Computed values

1. sodium lutetium sulfide (#166), nickel on the lutetium site, in the growth that favours it most: r2SCAN with HSE06 band edges formation energy with Fermi level in mid gap 0.56 eV
2. Zn(N3)2 (P21/c): r2SCAN+rVV10 elastic constant (C11) 67.4 GPa, elastic constant (C12) 17.1 GPa, elastic constant (C13) 20.7 GPa, elastic constant (C22) 36.3 GPa, elastic constant (C23) 22.8 GPa, elastic constant (C33) 41.1 GPa
3. Li2ZnSiS2Te2 (C2): r2SCAN meta-GGA (remark: doubtful) mean electron mass 0.33 m_e
4. lanthanum yttrium scandium selenide La4YSc3Se8 (#166): r2SCAN meta-GGA colour CIELAB (L*) 61, colour CIELAB (a*) 12, colour CIELAB (b*) 33, colour CIELAB (C*) 35
5. monoclinic MgV2O6 (10-1)/orthorhombic GeS (100) interface: r2SCAN+rVV10 with HSE06 band edges valence offset (film less substrate) -3.06 eV, conduction offset (film less substrate) -0.77 eV
6. NbNi2Rh (Pmmn): r2SCAN meta-GGA shear modulus 94.9 GPa, Young's modulus 252 GPa, Poisson ratio 0.33, density 10.1 g/cm³, hydrostatic bulk modulus 242 GPa, universal anisotropy index 0.11
7. Zr2Pd3Au3 (R32): r2SCAN meta-GGA states at the Fermi level per eV per atom of its element (Zr 4d) 0.73, states at the Fermi level per eV per atom of its element (Pd 4d) 0.15, states at the Fermi level per eV per atom of its element (Au 5d) 0.062
8. Sc3Hf2AlRh6 (Immm): r2SCAN meta-GGA lowest optical phonon at the zone centre (negative if imaginary) 87.36 cm⁻¹
9. P-1 Te3SeO8(001) on P21/c PrCuS2(001): r2SCAN+rVV10 with HSE06 band edges (remark: 4f levels left out) valence offset (film less substrate) -1.97 eV, conduction offset (film less substrate) -0.11 eV
10. FeCoAl2 intermetallic (#123): r2SCAN meta-GGA states at the Fermi level 0.44 per eV per atom
11. CoSiN2 (#194): MACE-MPA-0 (machine-learned potential) (remark: without LO-TO splitting) top optical phonon 708 cm-1
12. ordered TiGe1.5Si0.5 (#51), As at infinite dilution: r2SCAN meta-GGA (remark: it replaces Si) heat of solution at saturation 0.84 eV, change of volume 4.5 Å³ per solute atom